Computed values

DFT (r2SCAN) gives Sc2IrPt in Fm-3m a cell volume (Z = 4) of 274.4 Å³.

PET-OMat-S (machine-learned potential) predicts that Fe$_2$Co$_2$Pd$_3$Ni intermetallic in P2/m, monoclinic has a cell volume (Z = 1) of 103.8 Å³ and a volume per atom of 12.97 Å³.

r2SCAN+rVV10 predicts that ZrTaSe4 in P2/m has a cell volume of 141.9 Å³, a number of formula units Z of 1 and a volume per atom of 23.65 Å³.

DFT (LDA) gives Bi$_4$SeTe$_5$ in P2/m, monoclinic a cell volume of 316.1 Å³ and a number of formula units Z of 1.

r2SCANh predicts that FrKScAgCl$_6$ in F$\bar{4}$3m, cubic has a cell volume of 1131 Å³ and a number of atoms in the cell of 40.

r2SCAN+D3(BJ) predicts that TaRe$_3$S$_5$Te$_3$ in Pm, monoclinic has a cell volume (Z = 1) of 248.5 Å³ and a volume per atom of 20.71 Å³.

DFT (PBEsol) predicts that KSbS$_2$ in C2/c, monoclinic has a cell volume of 463.5 Å³, a number of formula units Z of 4 and a volume per atom of 28.97 Å³.

r2SCAN+D3(BJ) gives fcc Kr in Fm$\bar{3}$m, cubic a cell volume (4 atoms) of 185.3 Å³.